Calculated properties

PBEsol+DMFT at 600 K, paramagnetic predicts that TlMnO4H3 (C2) (double counting: following, kelvin: 600) has a gap in the paramagnetic DMFT spectral function of 1.7 eV, a largest dynamically screened local magnetic moment along a single axis in the paramagnetic phase (DMFT) of 2.9 μB and a maximum instantaneous local moment along a single axis (DMFT) of 3.11 μB.

r²SCAN predicts that In2Pd3S2 (R-3m) has a magnetization M of 0.00 μB per atom.

r²SCAN gives InMgLi2 (F-43m) a density of 3.24 g/cm³, a formation energy ΔEcp relative to the most competing phases of -17 meV/atom, a cohesive energy of 2.11 eV/atom and a DOS at the Fermi level of 0.28 per eV per atom.

r²SCAN gives VO (vanadium monoxide) (P63/mmc) a ΔEf of -2.22 eV/atom. Experimentally, VO (cubic, Fm-3m) has a formation enthalpy of -432 kJ/mol, or -2.24 eV/atom.